{"compound": "triclinic Hf7N8", "space_group": "P-1, no. 2", "method": "DFT-r2SCAN", "mean Bader charge (Hf) [e]": 2.18, "mean Bader charge (N) [e]": -1.91}
{"compound": "tetragonal Nb5Ge2Sb", "space_group": "I4/mcm, no. 140", "method": "DFT-r2SCAN", "states at the Fermi level per eV per atom of its element (Nb 4d)": 0.74, "states at the Fermi level per eV per atom of its element (Ge 4s)": 0.005, "states at the Fermi level per eV per atom of its element (Ge 4p)": 0.10, "states at the Fermi level per eV per atom of its element (Sb 5s)": 0.010, "states at the Fermi level per eV per atom of its element (Sb 5p)": 0.068}
{"compound": "rhombohedral KZrTe2", "space_group": "R3m, no. 160", "method": "DFT-PBEsol", "theoretical band gap [eV]": 0.0}
{"compound": "cubic CuV2Se4", "space_group": "Fd-3m, no. 227", "system": "double counting: fixed, kelvin: 600", "method": "PBEsol+DMFT at 600 K with a fixed double counting", "magnetic ions' share of the states at the poorer edge of the gap by DMFT, taken as 0 if there is no gap or a wide band sets it [%]": 0.00}
{"compound": "tetragonal Tl2MnF4", "space_group": "I4/mmm, no. 139", "method": "DFT-HSE06", "sizes of the largest moments within atomic spheres (Mn) [μB]": 4.25}
{"compound": "monoclinic RbVO(P2O7)", "space_group": "P21/c, no. 14", "system": "missing O atom, Wyckoff position 4e at (0.04, 0.02, 0.9)", "method": "r²SCAN with HSE06 band edges", "remark": "further charges may be stable", "zero phonon line (hole capture at charge 0) [eV]": 2.47, "relaxation energy (hole capture at charge 0) [eV]": 0.84, "mean phonon energy (hole capture at charge 0) [meV]": 93, "emission peak if radiative (hole capture at charge 0) [eV]": 1.63, "emission width at 300 K (hole capture at charge 0) [eV]": 0.68}
{"compound": "monoclinic ScWN3", "space_group": "P21/m, no. 11", "system": "W-on-Sc antisite defect", "method": "r²SCAN with HSE06 band edges", "zero phonon line (hole capture at charge +2) [eV]": 1.55, "relaxation energy (hole capture at charge +2) [eV]": 0.26, "mean phonon energy (hole capture at charge +2) [meV]": 78, "lower bound on the Huang Rhys factor (hole capture at charge +2)": 3.3, "classical barrier to nonradiative capture (hole capture at charge +2) [eV]": 1.65, "emission peak if radiative (hole capture at charge +2) [eV]": 1.30}
{"compound": "LiAl2(OH)6Br layered double hydroxide", "method": "DFT-HSE06", "theoretical band gap with spin-orbit coupling [eV]": 5.77}